{"formula": "delafossite RhCuO2", "sg": "R-3m, no. 166", "xc": "DFT-r2SCAN", "energy above hull (E_hull) [meV/atom]": 0.0, "cohesive energy (E_coh) [eV per atom]": 4.56, "density ρ [g/cc]": 7.04}
{"formula": "RbRhF4", "sg": "C2/c", "xc": "DFT-r2SCAN", "energy above hull (E_hull) [meV/atom]": 1, "cohesive energy (E_coh) [eV per atom]": 3.89, "density ρ [g/cc]": 4.87}